DFT results

| Formula | Space group | Method | Remark | Formation energy referenced to the C2/m phases of W2O3I4 and W2O3Br4 [meV/atom] |
|---|---|---|---|---|
| W4O6I5Br3 | No. 1 | DFT-LDA | doubtful: it includes the strain energy of another functional's geometry | -0.753 |